We ran r2SCAN meta-GGA on HMn₂Pd₂ (space group Cmce, orthorhombic) and found that its shear modulus of elasticity is 47.1 GPa and its Young's modulus (Y) is 126 GPa.
When Bi₂NpS₆Tl₃ (space group C2/m, monoclinic) is calculated with HSE06 hybrid DFT, the calculated minimum direct band gap is 1.32 eV.
We ran r2SCAN meta-GGA on In₃SrZn (space group Cmcm, orthorhombic) and found that its density of states at the Fermi level is 0.27 per eV per atom.
When Cr3Ge (space group P63/mmc) is calculated with DFT (PBEsol), the density of states N(E) averaged over approximately EF ± 0.4 eV is 1.026 states/eV per atom.
When Cu₅Ge (space group R32, rhombohedral) is calculated with DFT-LDA, the frequency of the lowest Γ-point optical mode (negative values denote imaginary frequencies) is 117.9 cm^-1.
We ran r2SCAN meta-GGA on the (110) facet of Ir₅Sn₇ (space group I4mm, tetragonal) (top layer half a layer of Sn, then Sn) and found that its E_vac − EF is 4.44 eV.
We ran PET-OMAD-S+D3(BJ) (machine-learned potential) on CS₂ (space group Cmce, orthorhombic) (remark: doubtful: it relaxed to a cell whose proportions differ from the given one's by over 8%) and found that its frequency of the lowest Γ-point optical mode (negative values denote imaginary frequencies) is 43.24 cm^-1.
We ran r2SCAN meta-GGA on Ag3InCl6 (space group P21/c) and found that its occupation n_4d per Ag atom is 9.9, its VBM-referenced center of mass of the occupied Ag 4d partial DOS is -1.72 eV, its occupation n_5s per In atom is 0.8, its VBM-referenced center of mass of the occupied In 5s partial DOS is -7.25 eV, its occupation n_5p per In atom is 1.4 and its occupation n_3p per Cl atom is 5.5.